Computed values

Task: estimate the r²SCAN+rVV10 with HSE06 band edges result for an O self-interstitial in beta-thallium tellurite (under the most favorable growth conditions for the defect) (remark: further charges may be stable).
Answer: formation energy (charge +2, Fermi level at VBM) 0.07 eV, formation energy (charge 0, Fermi level at VBM) 1.62 eV, formation energy (charge -1, Fermi level at VBM) 2.66 eV and formation energy (charge -2, Fermi level at VBM) 4.38 eV

Q: What does r²SCAN with HSE06 band edges give for a vacant O site in CaFe2O4-type strontium indate (4c site (0.48, 0.25, 0.28), most favorable growth conditions for this defect) (remark: further charges may be stable)?
A: The formation energy (charge +2, Fermi level at VBM) is -3.88 eV, the formation energy (charge +1, Fermi level at VBM) is -1.34 eV and the formation energy (charge 0, Fermi level at VBM) is 1.41 eV.

Task: estimate the r²SCAN+rVV10 with HSE06 band edges result for S on Se's site in MoSeS (P-6m2) (in the growth that favours it most).
Answer: formation energy (charge 0, Fermi level at VBM) -0.06 eV

Q: What does r²SCAN with HSE06 band edges give for an As self-interstitial in chalcopyrite magnesium silicon arsenide (I4̄2d) (under the most favorable growth conditions for the defect)?
A: The formation energy (charge +3, Fermi level at VBM) is 1.76 eV, the formation energy (charge +2, Fermi level at VBM) is 1.60 eV, the formation energy (charge +1, Fermi level at VBM) is 1.81 eV, the formation energy (charge 0, Fermi level at VBM) is 2.58 eV, the formation energy (charge -1, Fermi level at VBM) is 3.56 eV and the formation energy (charge -2, Fermi level at VBM) is 6.05 eV.

Q: What does r²SCAN with HSE06 band edges give for a vacant Mg site in SrMgSbF (P4/nmm) (under the most favorable growth conditions for the defect) (remark: further charges may be stable)?
A: The formation energy (charge +2, Fermi level at VBM) is 1.48 eV, the formation energy (charge 0, Fermi level at VBM) is 1.80 eV and the formation energy (charge -2, Fermi level at VBM) is 2.46 eV.

Task: estimate the r²SCAN+rVV10 with HSE06 band edges result for an O atom occupying an As lattice site in luzonite-type InGa₃As₄ (under the most favorable growth conditions for the defect).
Answer: formation energy (charge +1, Fermi level at VBM) 1.47 eV, formation energy (charge 0, Fermi level at VBM) 2.33 eV and formation energy (charge -1, Fermi level at VBM) 2.85 eV

Q: What does r²SCAN with HSE06 band edges give for a N atom occupying an O lattice site in BaGa₄O₇ (Pmn2₁) (4b lattice site, (x, y, z) = (0.23, 0.85, 0.36), growth limit where this defect forms most easily)?
A: The formation energy (charge +1, Fermi level at VBM) is 1.47 eV, the formation energy (charge 0, Fermi level at VBM) is 2.33 eV and the formation energy (charge -1, Fermi level at VBM) is 4.38 eV.

Task: estimate the r²SCAN+rVV10 with HSE06 band edges result for an O atom occupying a S lattice site in boron disulfide (P2₁/c) (4e site at (0.24, 0.03, 0.27), most favorable growth conditions for the defect).
Answer: formation energy (charge 0, Fermi level at VBM) 0.50 eV and formation energy (charge -2, Fermi level at VBM) 7.43 eV

Task: estimate the r²SCAN+rVV10 with HSE06 band edges result for a Se atom occupying an As lattice site in Sr₃AlAs₃ (Cmce) (at (0.16, 0.2, 0.62), Wyckoff 16g, synthesis conditions most conducive to this defect).
Answer: formation energy (charge +1, Fermi level at VBM) -0.34 eV and formation energy (charge 0, Fermi level at VBM) 1.21 eV

Task: estimate the r²SCAN with HSE06 band edges result for a C atom occupying an O lattice site in potassium metaphosphate (P2₁/c) (4e site at (0.16, 0.04, 0.14), most favorable growth conditions for the defect).
Answer: formation energy (charge +2, Fermi level at VBM) -0.13 eV, formation energy (charge +1, Fermi level at VBM) 2.18 eV, formation energy (charge 0, Fermi level at VBM) 4.19 eV, formation energy (charge -1, Fermi level at VBM) 7.34 eV and formation energy (charge -2, Fermi level at VBM) 13.00 eV

Task: estimate the r²SCAN with HSE06 band edges result for a Li self-interstitial in Li₈N₂Se (I4₁md) (under the most favorable growth conditions for the defect).
Answer: formation energy (charge +1, Fermi level at VBM) -0.98 eV and formation energy (charge 0, Fermi level at VBM) 2.00 eV

Task: estimate the r²SCAN with HSE06 band edges result for a vacant O site in scheelite zirconium germanate (under the most favorable growth conditions for the defect) (remark: further charges may be stable).
Answer: formation energy (charge +2, Fermi level at VBM) -4.19 eV, formation energy (charge +1, Fermi level at VBM) -0.91 eV and formation energy (charge 0, Fermi level at VBM) 1.49 eV

Task: estimate the r²SCAN with HSE06 band edges result for a Li atom occupying a Mg lattice site in Mg₄TiN₄ (P1̄) (Wyckoff position 2i (0.24, 0.98, 0.09), at the chemical potential limit that most favours the defect) (remark: further charges may be stable).
Answer: formation energy (charge 0, Fermi level at VBM) 1.68 eV and formation energy (charge -1, Fermi level at VBM) 2.43 eV

Q: What does r²SCAN+rVV10 with HSE06 band edges give for an interstitial H atom in stibnite antimony(III) sulfide (under the most favorable growth conditions for the defect)?
A: The formation energy (charge +1, Fermi level at VBM) is -0.07 eV and the formation energy (charge -1, Fermi level at VBM) is 2.47 eV.

Task: estimate the r²SCAN+rVV10 with HSE06 band edges result for La on Sr's site in SrThBr6 (Pmma) (in the growth that favours it most) (remark: further charges may be stable; Its formation energy is below zero at every Fermi level, so either the crystal takes up this defect in bulk, or a competing phase that would limit it isn't listed).
Answer: formation energy (charge +1, Fermi level at VBM) -3.32 eV and formation energy (charge 0, Fermi level at VBM) -0.15 eV

Task: estimate the r²SCAN with HSE06 band edges result for a vacant Sr site in strontium orthostannate (Cmce) (under the most favorable growth conditions for the defect).
Answer: formation energy (charge +1, Fermi level at VBM) 2.48 eV, formation energy (charge -1, Fermi level at VBM) 4.87 eV and formation energy (charge -2, Fermi level at VBM) 6.47 eV